Simulation summary

At the DFT-r2SCAN level, La2ScNiRh2Sn3 (#38) shows an energy above hull of 71 meV/atom, a cohesive energy of 4.92 eV/atom, a states at Fermi level of 0.58 per eV per atom, an unenhanced Sommerfeld coefficient of 12.42 mJ/(mol K²), a density of 8.15 g/cm³ and a formation energy with spin-orbit coupling of -0.790 eV/atom.
At the DFT-r2SCAN level, La2AgZn4Ga3 (P-4m2) shows an energy above hull of 18 meV/atom, a cohesive energy of 3.02 eV/atom, a states at Fermi level of 0.36 per eV per atom, an unenhanced Sommerfeld coefficient of 8.6 mJ/(mol K²) and a density of 7.17 g/cm³.
According to PBEsol+DMFT, BaRhCoP2 (I-4m2) (on the lattice of BaRhCoAs2) has an electronic heat capacity coefficient γ of 18.005 mJ/(mol K²).
According to PBEsol+DMFT, RuVCoGa (#216) has an electronic heat capacity coefficient γ of 28.828 mJ/(mol K²).
At the r2SCAN, harmonic, at constant volume level, Y5Al2O2 (Imma) shows a harmonic heat capacity at 298 K by r2SCAN of 203.4 J/(mol K).
At the PBEsol+DMFT level, La4RuAu3 (Pmm2) shows an electronic heat capacity coefficient γ of 13.768 mJ/(mol K²).
At the PBEsol+DMFT level, CoGa2 (I4/mmm) shows an electronic heat capacity coefficient γ of 4.770 mJ/(mol K²).
At the PBEsol+DMFT level, a (101) film of ZrCo2Ni4 (about 11 Å thick (on the ordered crystal's own axes), with Pt for the outermost Ni) shows an electronic heat capacity coefficient γ of 71.54 mJ/(mol K²).
At the PBEsol+DMFT level, Ru2CuAl9 (#164) shows an electronic heat capacity coefficient γ of 8.32 mJ/(mol K²).
At the r2SCAN, harmonic, at constant volume level, CoAlSi (#216) shows a harmonic heat capacity at 298 K by r2SCAN of 65.7 J/(mol K).
According to r2SCAN+U, Ba3MnSb2O9 (P-3m1) has an isochoric heat capacity (50 K) of 63 J/(mol K), an isochoric heat capacity (100 K) of 158 J/(mol K), an isochoric heat capacity (200 K) of 262 J/(mol K), an isochoric heat capacity (298 K) of 309 J/(mol K), an isochoric heat capacity (600 K) of 356 J/(mol K) and an isochoric heat capacity (1000 K) of 368 J/(mol K).
At the DFT-r2SCAN level, ScInO3 (#194) shows an isochoric heat capacity (50 K) of 13.0 J/(mol K), an isochoric heat capacity (100 K) of 38.0 J/(mol K), an isochoric heat capacity (200 K) of 77.5 J/(mol K), an isochoric heat capacity (298 K) of 97.5 J/(mol K), an isochoric heat capacity (600 K) of 116.5 J/(mol K) and an isochoric heat capacity (1000 K) of 121.5 J/(mol K).
At the DFT-r2SCAN level, CaAg2ZnF8 (#2) shows an isochoric heat capacity (50 K) of 68 J/(mol K), an isochoric heat capacity (100 K) of 149 J/(mol K), an isochoric heat capacity (200 K) of 233 J/(mol K), an isochoric heat capacity (298 K) of 264 J/(mol K), an isochoric heat capacity (600 K) of 289 J/(mol K) and an isochoric heat capacity (1000 K) of 295 J/(mol K).
At the PBEsol+DMFT level, V2CrSi6 (#21) shows an electronic heat capacity coefficient γ of 17.442 mJ/(mol K²).
According to DFT-r2SCAN, Ce2PrSmN4 (#10) has an energy above hull of 3 meV/atom, a states at Fermi level of 0.51 per eV per atom, an unenhanced Sommerfeld coefficient of 9.60 mJ/(mol K²), a density of 7.87 g/cm³ and a net moment without the 4f moments of Pr and Sm of 0.00 μB per formula unit.
According to PBEsol+DMFT, CuBrCl (#10) has an electronic heat capacity coefficient γ of 3.921 mJ/(mol K²).
At the DFT-r2SCAN level, CaRh2Ga2 (#129) shows an energy above hull of 14 meV/atom, a cohesive energy of 4.49 eV/atom, a states at Fermi level of 0.33 per eV per atom, an unenhanced Sommerfeld coefficient of 3.90 mJ/(mol K²) and a density of 7.09 g/cm³.
According to DFT-r2SCAN, Ba2Mg5Ga3 (#72) has an energy above hull of 55 meV/atom, a cohesive energy of 2.38 eV/atom, a states at Fermi level of 0.61 per eV per atom, an unenhanced Sommerfeld coefficient of 14.3 mJ/(mol K²) and a density of 3.67 g/cm³.
According to r2SCAN+rVV10, Y4BiPTe2 (P2/m) has an energy above hull of 42 meV/atom, a cohesive energy of 5.12 eV/atom, a states at Fermi level of 0.41 per eV per atom, an unenhanced Sommerfeld coefficient of 7.76 mJ/(mol K²), a density of 6.31 g/cm³ and a formation energy with spin-orbit coupling of -1.555 eV/atom.
According to PBEsol+DMFT, the (001) surface of Ir3Co4 (I4/mmm) (12.2 Å film) has an electronic heat capacity coefficient γ of 114.10 mJ/(mol K²).
According to DFT-r2SCAN, SrLaCu2As2 (#164) has an energy above hull of 78 meV/atom, a cohesive energy of 4.22 eV/atom, a states at Fermi level of 0.37 per eV per atom, an unenhanced Sommerfeld coefficient of 5.28 mJ/(mol K²) and a density of 6.36 g/cm³.
According to DFT-r2SCAN, CaRh6Sn6 (Immm) has an energy above hull of 4 meV/atom, a cohesive energy of 4.73 eV/atom, a states at Fermi level of 0.28 per eV per atom, an unenhanced Sommerfeld coefficient of 8.6 mJ/(mol K²), a density of 9.52 g/cm³ and a formation energy with spin-orbit coupling of -0.544 eV/atom.
At the DFT-r2SCAN level, MgPd2Al2 (#164) shows an energy above hull of 61 meV/atom, a cohesive energy of 4.13 eV/atom, a states at Fermi level of 0.35 per eV per atom, an unenhanced Sommerfeld coefficient of 4.10 mJ/(mol K²) and a density of 5.80 g/cm³.
According to DFT-r2SCAN, MgIn6Sn (P4/mmm) has a cohesive energy of 2.42 eV/atom, a states at Fermi level of 0.47 per eV per atom, an unenhanced Sommerfeld coefficient of 8.88 mJ/(mol K²), a density of 6.78 g/cm³ and a formation energy with spin-orbit coupling of 0.000 eV/atom.
According to DFT-r2SCAN, LaScPd2Ga2 (#164) has an energy above hull of 0.0 meV/atom, a cohesive energy of 4.54 eV/atom, a states at Fermi level of 0.67 per eV per atom, an unenhanced Sommerfeld coefficient of 9.42 mJ/(mol K²) and a density of 7.40 g/cm³.
According to DFT-r2SCAN, epsilon-zirconium dihydride (ZrH2) has an energy above hull of 0.0 meV/atom, a cohesive energy of 4.09 eV/atom, a states at Fermi level of 0.18 per eV per atom, an unenhanced Sommerfeld coefficient of 1.29 mJ/(mol K²) and a density of 5.64 g/cm³. In experiments on ZrH2 (I4/mmm), the cohesive energy is 4.19 eV per atom and the density is 5.6 g/cm³ (298 K).
At the DFT-r2SCAN level, ordered Zr0.5Ti0.5AsTe (#44) shows an energy above hull of 24 meV/atom, a cohesive energy of 4.31 eV/atom, a states at Fermi level of 0.11 per eV per atom, an unenhanced Sommerfeld coefficient of 0.75 mJ/(mol K²), a density of 6.94 g/cm³ and a formation energy with spin-orbit coupling of -0.867 eV/atom.
According to DFT-r2SCAN, ZrMn2Ga5 (#139) has an energy above hull of 5 meV/atom, a cohesive energy of 3.67 eV/atom, a states at Fermi level of 0.31 per eV per atom, an unenhanced Sommerfeld coefficient of 5.84 mJ/(mol K²) and a density of 7.38 g/cm³.
At the DFT-r2SCAN level, SrPdCu2 (#59) shows an energy above hull of 52 meV/atom, a cohesive energy of 3.67 eV/atom, a states at Fermi level of 0.33 per eV per atom, an unenhanced Sommerfeld coefficient of 3.12 mJ/(mol K²) and a density of 6.62 g/cm³.
At the PBEsol+DMFT level, MnRuBiP3 (#6) shows an electronic heat capacity coefficient γ of 12.192 mJ/(mol K²).
At the PET-OMat, harmonic, on a structure that the potential relaxed and DFT didn't level, Mn2NF (Cmmm) shows a ratio of the lowest phonon gap's upper edge to its lower (1 if there is no gap) by a learned potential of 1, a zero-point energy by a learned potential of 50.8 meV per atom and a vibrational entropy at 298 K by a learned potential of 97.6 J/(mol K).
At the r2SCAN, quasi-harmonic to first order, at constant pressure, with the electrons' part, if any level, MgTi3N4 (#221) shows a heat capacity at constant pressure at 300 K by r2SCAN of 148.8 J/(mol K).